DFT results

Calculations on Y2CrZnAs2O2 [P-4m2] with r²SCAN yield a color coordinate L* of 60, a CIE 1976 a* coordinate of -2, a color parameter b* of -7 and a chroma C* of 7.
With r²SCAN, we obtain for ordered CoGe0.5Si0.5 [P2_1, #4] a color coordinate L* of 74, a CIE 1976 a* coordinate of 1, a color parameter b* of 11 and a chroma C* of 11.
Calculations on ScZrZn2 [P4/mmm, #123] with r²SCAN yield a color coordinate L* of 78, a CIE 1976 a* coordinate of 0.00, a color parameter b* of 2 and a chroma C* of 2.
Calculations on CoNi2As4 [C2/m, #12] with r²SCAN yield a color coordinate L* of 79, a CIE 1976 a* coordinate of 0.00, a color parameter b* of 2 and a chroma C* of 2.